Calculated properties

HSE06, as a correction to r²SCAN+rVV10 gives Cd2Cs2S3(010) surface [C2/m, monoclinic] (atoms: as cut) a surface ionization potential from the HSE06 hybrid functional of 4.85 eV and a surface HSE06 electron affinity of 2.30 eV. HSE06, as a correction to r²SCAN+rVV10 gives Cd6ClHOS5(001) surface [P2_1/m, monoclinic] a surface ionization potential from the HSE06 hybrid functional of 7.61 eV and a HSE06 electron affinity of the most stable surface of 5.28 eV. HSE06, as a correction to r²SCAN+U+rVV10 gives O12P3TiV(01-12) surface [R-3, rhombohedral] a surface ionization potential from the HSE06 hybrid functional of 10.28 eV and a HSE06 electron affinity of the most stable surface of 7.44 eV. HSE06, as a correction to r²SCAN+rVV10 gives Ba2CuFMgO2Se(001) surface [P4/nmm, tetragonal] a surface ionization potential from the HSE06 hybrid functional of 2.06 eV and a HSE06 electron affinity of the most stable surface of -0.66 eV. HSE06, as a correction to r²SCAN+rVV10 gives Ba3O7Sr4(107) surface [Immm, orthorhombic] a surface ionization potential from the HSE06 hybrid functional of 3.97 eV and a surface HSE06 electron affinity of 0.14 eV. HSE06, as a correction to r²SCAN+rVV10 predicts that Ba2LiMg4O24P4TlW2(001) surface [C2, monoclinic] (against: water) has a surface ionization potential from the HSE06 hybrid functional of 10.55 eV and a surface HSE06 electron affinity of 6.51 eV. HSE06, as a correction to r²SCAN+rVV10 predicts that the (0001) surface of CdC2Se2O6F6 [R-3] has a surface ionization potential from the HSE06 hybrid functional of 8.13 eV and a HSE06 electron affinity of the most stable surface of 2.65 eV. HSE06, as a correction to r²SCAN+rVV10 predicts that GePtS(100) surface [Pca2_1, orthorhombic] has a surface ionization potential from the HSE06 hybrid functional of 5.95 eV and a surface HSE06 electron affinity of 4.53 eV. HSE06, as a correction to r²SCAN+rVV10 gives the (010) surface of BiGaHf2Ti4O16 [P2/c] a surface ionization potential from the HSE06 hybrid functional of 9.09 eV and a surface HSE06 electron affinity of 5.98 eV.